Computed values

[r2SCAN+U] CaV2O4 [P1]: elastic constant C11 = 223 GPa, elastic constant C12 = 127 GPa, elastic constant C13 = 107 GPa, elastic constant C22 = 230 GPa, elastic constant C23 = 118 GPa, elastic constant C33 = 243 GPa
[r2SCAN+rVV10] AgAlSiSe4 [I-4]: elastic constant C16 = -1.1 GPa
[r2SCAN] monoclinic Sc5Ru2 [C2/c]: elastic constant C46 = 2.7 GPa
[r2SCAN] tetragonal Pt (platinum) [I4/mmm]: elastic constant C11 = 291 GPa, elastic constant C12 = 271 GPa, elastic constant C13 = 194 GPa, elastic constant C33 = 518 GPa, elastic constant C44 = 107 GPa, elastic constant C66 = 151 GPa
[r2SCAN] CaAg2SnF8 [P2/m]: elastic constant C46 = -2.5 GPa
[r2SCAN] monoclinic Sr2Ag2ZrS5 [C2/m]: elastic constant C46 = -2.0 GPa
[r2SCAN] Ba3RuN3 [P63/m]: elastic constant C11 = 75.6 GPa, elastic constant C12 = 20.1 GPa, elastic constant C13 = 38.1 GPa, elastic constant C33 = 105 GPa, elastic constant C44 = 24.3 GPa
[r2SCAN] Y2BeO4 [Pnma]: elastic constant C44 = 47.0 GPa, elastic constant C55 = 95.4 GPa, elastic constant C66 = 58.5 GPa
[r2SCAN] orthorhombic BaIrAl4 [Pmma]: elastic constant C44 = 44.7 GPa, elastic constant C55 = 27.8 GPa, elastic constant C66 = 70.2 GPa
[r2SCAN] cubic VMn2Co [Fm-3m]: elastic constant C11 = 228 GPa, elastic constant C12 = 103 GPa, elastic constant C44 = 86.1 GPa
[r2SCAN+rVV10] triclinic C15H12F2O2 [P-1]: elastic constant C45 = -0.7 GPa, elastic constant C46 = -0.5 GPa, elastic constant C56 = 0.0 GPa
[r2SCAN] RuGa2Al6 [P-62m]: elastic constant C11 = 206 GPa, elastic constant C12 = 77.9 GPa, elastic constant C13 = 56.2 GPa, elastic constant C33 = 136 GPa, elastic constant C44 = 48.9 GPa
[r2SCAN] Ba2Mg2B2TeO10 [Cmce]: elastic constant C44 = 94.6 GPa, elastic constant C55 = 19.1 GPa, elastic constant C66 = 22.3 GPa
[r2SCAN+rVV10] monoclinic Ta2WTe6 [C2/m]: elastic constant C44 = 30.7 GPa, elastic constant C55 = 18.5 GPa, elastic constant C66 = 28.8 GPa, elastic constant C15 = 5.1 GPa, elastic constant C25 = 5.2 GPa, elastic constant C35 = 27.4 GPa
[r2SCAN] tetragonal Zr2Ni2Ag [P4/mbm]: elastic constant C11 = 212 GPa, elastic constant C12 = 98.9 GPa, elastic constant C13 = 116 GPa, elastic constant C33 = 198 GPa, elastic constant C44 = 55.3 GPa, elastic constant C66 = 67.9 GPa
[r2SCAN] Ba2HfTiO6 [P4mm]: elastic constant C11 = 320 GPa, elastic constant C12 = 94.1 GPa, elastic constant C13 = 87.0 GPa, elastic constant C33 = 230 GPa, elastic constant C44 = 103 GPa, elastic constant C66 = 102 GPa